Simulation summary

Crystal & Symmetry & System & Theory & Result \\
\hline
CeMgCl6 & C2/m & - & r2SCAN+rVV10 shifted to the HSE06 gap & onset of direct absorption at 1 per μm 2.94 eV; calculated onset above band gap 0.16 eV; onset of direct absorption at 10 per μm 3.12 eV; direct absorption at 589 nm 0.00 per μm; efficiency of an ideal solar cell 0.5 μm thick by direct absorption 5.2 % \\
GdAgSn & No. 186 & - & DFT-r2SCAN & magnetic moment 0.00 μB per atom \\
ordered Rb0.5K1.5CuAs & No. 6 & substitutional Ag on the Cu site (Ag(Cu)), 1 out of 8 & DFT-r2SCAN & substitution energy -0.14 eV \\
ordered Mg0.4Cd0.2Zn0.4Te & No. 119 & substitutional Co on the Mg site (Co(Mg)), in the growth limit that most favours this defect & r2SCAN+rVV10 with HSE06 band edges & formation energy with Fermi level in mid gap 0.49 eV \\
Ta2TiNb3 & No. 166 & - & DFT-PBEsol & lowest optical phonon at the zone centre (negative if imaginary) 122.6 cm⁻¹ \\
Ba2RuIrO6 & R-3m & - & r2SCAN shifted to the HSE06 gap & calculated onset above band gap 0.02 eV; onset of direct absorption at 10 per μm 1.33 eV; direct absorption at 589 nm 40 per μm; efficiency of an ideal solar cell 0.5 μm thick by direct absorption 32.5 % \\
Sr3LaMn2W2O12 & No. 4 & - & r2SCAN+U & distance to the next valence band of its spin 0.68 eV \\
MgPt7 & No. 225 & - & DFT-r2SCAN & density 18.95 g/cm³; energy above competing phases -18 meV/atom; cohesive energy 5.51 eV/atom; states at Fermi level 1.14 per eV per atom \\